crystal & system & method & V/N [A^3/atom] \\
\hline
B2 AlRh & -2% (110) biaxial strain & HSE06 & 12.7 \\